Compound & Symmetry & Method & Result & experiment \\
\hline
C12H6N18ORb2 & C2/c & r²SCAN+rVV10 & energy above hull 141 meV/atom; cohesive energy 5.18 eV/atom; density 1.97 g/cm³ & - \\
triclinic C15H13NiS4 & P-1 & r²SCAN+rVV10 & energy above hull 204 meV/atom; cohesive energy 4.91 eV/atom; density 1.78 g/cm³ & - \\
monoclinic V2HfBa3O9 & C2 & r²SCAN+U & energy above hull 50 meV/atom; density 7.02 g/cm³; formation energy with spin-orbit coupling -3.167 eV/atom & - \\
matlockite-type SrBrF & P4/nmm & DFT (r2SCAN) & energy above hull 0.0 meV/atom; cohesive energy 4.72 eV/atom; density 4.70 g/cm³ & - \\
tetragonal La2SF4 & P42/mnm & DFT (r2SCAN) & energy above hull 6 meV/atom; cohesive energy 6.10 eV/atom; density 5.73 g/cm³ & - \\
monoclinic VFe2Se4 & Cm & DFT (r2SCAN) & energy above hull 66 meV/atom; cohesive energy 4.01 eV/atom; density 5.90 g/cm³ & - \\
monoclinic HfLi4GeO6 & C2 & DFT (r2SCAN) & energy above hull 47 meV/atom; cohesive energy 5.32 eV/atom; density 5.56 g/cm³; formation energy with spin-orbit coupling -2.522 eV/atom & - \\
rhombohedral HfSc3Ag3Se8 & R-3m & DFT (r2SCAN) & energy above hull 33 meV/atom; cohesive energy 4.45 eV/atom; density 6.03 g/cm³; formation energy with spin-orbit coupling -1.299 eV/atom & - \\
monoclinic HgAgPS4 & Pc & DFT (r2SCAN) & energy above hull 0.0 meV/atom; cohesive energy 2.92 eV/atom; density 4.97 g/cm³; formation energy with spin-orbit coupling -0.275 eV/atom & - \\
cubic Bi12GeO20 & I23 & DFT (r2SCAN) & energy above hull 0.0 meV/atom; cohesive energy 4.03 eV/atom; density 9.10 g/cm³; formation energy with spin-orbit coupling -1.208 eV/atom & density = 9.232 g/cm³ \\
orthorhombic FeBaN2 & Cmce & DFT (r2SCAN) & energy above hull 0.0 meV/atom; cohesive energy 4.65 eV/atom; density 5.81 g/cm³ & - \\
beta-V2O5 & P21/m & r²SCAN+rVV10 & energy above hull 16 meV/atom; cohesive energy 5.94 eV/atom; density 3.87 g/cm³ & V2O5 (Pmmn): cohesive energy = 5.56 eV per atom, density = 3.35 g/cm³ (298 K) \\
Ag2VBr6 & C2/c & r²SCAN+U+rVV10 & energy above hull 140 meV/atom; density 4.30 g/cm³ & - \\
Fr3Cu3As2 & R-3m & r²SCAN+rVV10 & energy above hull 17 meV/atom; density 6.77 g/cm³; formation energy with spin-orbit coupling -0.320 eV/atom & - \\
monoclinic Ba2GeTe2S2 & P21/m & r²SCAN+rVV10 & energy above hull 0.0 meV/atom; cohesive energy 4.34 eV/atom; density 4.97 g/cm³; formation energy with spin-orbit coupling -1.524 eV/atom & - \\
trigonal FeZnLiF6 & P321 & r²SCAN+U & energy above hull 0.0 meV/atom; density 4.20 g/cm³ & - \\